Simulation summary

r²SCAN run on LiMgScWN4 [Pc] finished: hydrostatic piezoelectric coefficient = 16.6 pC/N, largest piezoelectric shear coefficient = 36.7 pC/N, largest coupling of a shear thickness vibration = 28.6 %, sensing figure of a clamped film = 12.0 GV/m